DFT results

Within r2SCAN+rVV10, a film of trigonal NiTe2 (0001) on cubic CdS (110) (remark: this method failed a lab check: work of separation) is found to have a work of separation of 0.32 J/m2.
intermetallic HfCoPdGa (space group F-43m, cubic) was studied in DFT-r2SCAN, where its interband part of Im ε(ω) at a photon energy of 0.5 eV equals 13, its interband part of Im ε(ω) at a photon energy of 0.75 eV equals 18, its interband part of Im ε(ω) at a photon energy of 1 eV equals 38, its interband part of Im ε(ω) at a photon energy of 1.25 eV equals 24, its interband part of Im ε(ω) at a photon energy of 1.5 eV equals 22 and its interband part of Im ε(ω) at a photon energy of 2 eV equals 14.
Within r2SCAN+rVV10, LaBiSe3 (space group P21/m) (at 300 K) is found to have a heat-carrier mean free path (median) of 17 nm, a v_median of heat-carrying phonons of 1.6 km s⁻¹ and a median lifetime of heat-carrying phonons of 9.4 ps.
KHfPS5 (space group C2/m, monoclinic) was studied in r2SCAN+rVV10 shifted to the HSE06 gap, where its absorption threshold for vertical transitions at α = 1 μm⁻¹ equals 3.23 eV, its calculated absorption onset relative to the band gap equals 0.28 eV, its absorption threshold for vertical transitions at α = 10 μm⁻¹ equals 3.42 eV, its direct optical absorption coefficient α at λ = 589 nm equals 0.00 per μm and its ideal solar cell efficiency η (thickness L = 0.5 μm, direct absorption) equals 2.4 %.
thallium copper ruthenium fluoride (Tl2Cu3RuF12) (space group C2/m, monoclinic) was studied in DFT-HSE06, where its calculated electronic band gap equals 2.48 eV.
zinc vanadium oxide (ZnV2O4) (space group I4_1/a, tetragonal) (temperature: 600 K) was studied in r2SCAN+U, where its third- to second-order force ratio F_3/F_2 in percent at classical thermal displacements equals 24, its percent of heat-carrying phonon scattering due to four-phonon processes equals 9 and its percentage contribution of tunneling to thermal conductivity equals 4.
Within DFT-PBEsol, TaZr2Mn (space group Immm) is found to have a min. optical phonon freq. at Γ (imag. as negative) of 93.05 cm^-1.
orthorhombic ZrSi2 (010) deposited on tetragonal BaSrTi2O6 (110) [perovskite (100)] was studied in r2SCAN+rVV10 with HSE06 band edges (remark: this method failed a lab check: a barrier's change between two metals on one substrate), where its Schottky barrier height for electrons equals 0.199 eV and its Schottky barrier height for holes equals 3.11 eV.
Conduction electrons in titanium sulfide (TiS3) (space group P2_1/m, monoclinic) was studied in HSE06 + spin-orbit coupling, where its thermoelectric power at 300 K and a carrier density of 1e+18 cm⁻³ equals -512 μV/K, its thermoelectric power at 300 K and a carrier density of 1e+19 cm⁻³ equals -316 μV/K, its thermoelectric power at 300 K and a carrier density of 1e+20 cm⁻³ equals -138 μV/K and its thermoelectric power at 300 K and a carrier density of 1e+21 cm⁻³ equals -34 μV/K.
K2NaH2IO6·4H2O (space group P-1, triclinic) was studied in r2SCAN+rVV10, where its O 2p electron count per atom (filled states) equals 5.0 and its normalized first moment of the occupied O 2p projected density of states about the VBM equals -2.66 eV.
gadolinium cobalt boride (Gd3Co11B4) (space group P6/mmm, hexagonal) was studied in DFT-r2SCAN, where its maximum ρλ over the transport axes equals 23.8 ×10⁻¹⁶ Ω m² and its current spin polarisation P equals -50 %.
Within r2SCAN+rVV10, R-3m PtCoO2(0001) on Pm-3n Nb3Au(111) is found to have a work of separation of 6.16 J/m2, a d_min (film–substrate) of 2.52 Å and a contact potential difference (CPD) of 1.40 eV.